Calculated properties

Within harmonic phonons (r²SCAN+U, with PBEsol+U's Born charges), LiCo₂AlO₄ (space group Pc) is found to have a root-mean-square displacement of Li along one axis at 0 K by r2SCAN+U of 0.0787 Å and a mean force constant of Li by r2SCAN+U of 78 N/m.